Computed values

Task: estimate the DFT-HSE06 result for CdZn3S3Se (R3m).
Answer: lowest optical phonon at the zone centre (negative if imaginary) 43.76 cm⁻¹